{"formula": "Sc2Ir5GaB2", "sg": "P4/mbm", "xc": "r2SCAN meta-GGA", "volume of the unit cell [Å³]": 266.4, "number of formula units Z": 2}
{"formula": "ScHfAl", "sg": "P63/mmc", "xc": "r2SCAN meta-GGA", "conventional cell volume [Å³]": 121.9, "number of formula units Z": 2, "volume per atom [Å³]": 20.32}
{"formula": "B2 InTe", "xc": "SCAN", "unit cell volume [Å³]": 56.43, "number of formula units Z": 1}
{"formula": "tetragonal LuScP2O8", "sg": "#119", "xc": "AM05", "volume of the conventional unit cell [Å³]": 263.8, "number of atoms in the cell": 24, "volume per atom [Å³]": 10.99}
{"formula": "monoclinic yttrium hafnium phosphide (Y2HfP3)", "sg": "#12", "xc": "r2SCAN meta-GGA", "volume of the unit cell [Å³]": 250.5, "number of formula units Z": 2}
{"formula": "Nb7Cu", "sg": "P4/mmm", "xc": "MACE-MPA-0 (machine-learned potential)", "volume of the conventional unit cell (Z = 1) [Å³]": 140.4}
{"formula": "hexagonal intermetallic Sc3RhIn3Sn2", "sg": "#189", "xc": "r2SCAN meta-GGA", "cell volume [Å³]": 197.2, "number of formula units Z": 1}
{"formula": "Li6O2ClBr", "sg": "P4/mmm", "xc": "MACE-MPA-0 (machine-learned potential)", "unit cell volume [Å³]": 124.1, "number of formula units Z": 1}
{"formula": "orthorhombic NaEuAsS4", "sg": "#40", "xc": "r2SCAN meta-GGA", "unit-cell volume (28 atoms) [Å³]": 674.2, "volume per atom [Å³]": 24.08}
{"formula": "rhombohedral LaScAlGaO6", "sg": "#146", "xc": "MACE-MPA-0 (machine-learned potential)", "conventional cell volume (hexagonal axes) [Å³]": 334.6, "number of atoms in the cell": 30}
{"formula": "tetragonal yttrium niobium nitride (Y4NbN5)", "sg": "#79", "xc": "r2SCAN meta-GGA", "volume of the unit cell [Å³]": 273.1, "number of formula units Z": 2, "volume per atom [Å³]": 13.66}
{"formula": "La2Zn2BN3", "sg": "Immm", "xc": "r2SCAN meta-GGA", "volume of the unit cell (Z = 20) [Å³]": 2509}
{"formula": "hexagonal tantalum vanadium nitride (TaVN2)", "sg": "#187", "xc": "SCAN", "cell volume [Å³]": 38.65, "number of formula units Z": 1}
{"formula": "monoclinic LiCuCdSiSe2S2", "sg": "#5", "xc": "r2SCAN+rVV10", "unit cell volume (Z = 2) [Å³]": 336.3}
{"formula": "monoclinic Al2Ga2NPAs2", "sg": "#5", "xc": "AM05", "conventional cell volume (16 atoms) [Å³]": 300.5, "volume per atom [Å³]": 18.78}
{"formula": "Ru2CoCuAl8", "sg": "P4/mmm", "xc": "WC", "cell volume V [Å³]": 193.6, "number of formula units Z": 1}
{"formula": "ZnCd5Be2S4Te4", "sg": "Cm", "xc": "HSE06 hybrid DFT", "volume of the conventional unit cell [Å³]": 838.3, "number of formula units Z": 2}
{"formula": "trigonal intermetallic CuRh", "sg": "#164", "xc": "r2SCAN meta-GGA", "cell volume [Å³]": 51.36, "number of atoms in the cell": 4}
{"formula": "tetragonal intermetallic Pd2PtCu", "sg": "#123", "xc": "EAM (force field)", "unit cell volume [Å³]": 56.20, "number of atoms in the cell": 4, "volume per atom [Å³]": 14.05}
{"formula": "Cd5STe4", "sg": "R3m", "xc": "r2SCAN meta-GGA", "conventional cell volume (hexagonal axes) [Å³]": 995.2, "number of atoms in the cell": 30, "volume per atom [Å³]": 33.17}
{"formula": "cubic Nb4GeSe8", "sg": "#216", "xc": "DFT (PBEsol)", "unit cell volume (Z = 4) [Å³]": 1124, "volume per atom [Å³]": 21.62}
{"formula": "tetragonal SrLa(AsO4)2", "sg": "#82", "xc": "r2SCAN meta-GGA", "cell volume V (Z = 2) [Å³]": 326.6}
{"formula": "orthorhombic Cs2Po", "sg": "#62", "xc": "r2SCAN+rVV10", "volume of the conventional unit cell (Z = 4) [Å³]": 611.4, "volume per atom [Å³]": 50.95}
{"formula": "orthorhombic intermetallic V5Ni", "sg": "#65", "xc": "SevenNet-0 (machine-learned potential)", "unit cell volume (Z = 2) [Å³]": 157.8}
{"formula": "Cr5Pt", "sg": "Cmmm", "xc": "DFT (PBEsol)", "remark": "doubtful", "cell volume (12 atoms) [Å³]": 147.0, "volume per atom [Å³]": 12.25}
{"formula": "tetragonal hafnium nickel phosphide (HfNi4P2)", "sg": "#136", "xc": "r2SCAN meta-GGA", "unit-cell volume (14 atoms) [Å³]": 166.7, "volume per atom [Å³]": 11.91}
{"formula": "hexagonal intermetallic YHfPt4Al2", "sg": "#187", "xc": "r2SCAN meta-GGA", "volume of the unit cell [Å³]": 142.5, "number of formula units Z": 1}
{"formula": "CuPd3", "sg": "I4/mmm", "xc": "HSE06 hybrid DFT", "unit cell volume [Å³]": 114.4, "number of atoms in the cell": 8}
{"formula": "monoclinic intermetallic Gd4Ni2Zn3", "sg": "#10", "xc": "r2SCAN meta-GGA", "volume of the conventional unit cell [Å³]": 188.0, "number of formula units Z": 1}
{"formula": "LaIn2Al2", "sg": "I4/mmm", "xc": "HSE12s", "cell volume V [Å³]": 243.8, "number of formula units Z": 2, "volume per atom [Å³]": 24.38}
{"formula": "orthorhombic titanium oxide (Ti6O)", "sg": "#65", "xc": "HSE06 hybrid DFT", "volume of the unit cell [Å³]": 207.6, "number of atoms in the cell": 14, "volume per atom [Å³]": 14.83}
{"formula": "rhombohedral Mg3ZnSTe3", "sg": "#160", "xc": "TM", "unit cell volume (hexagonal axes) [Å³]": 693.6, "number of formula units Z": 3}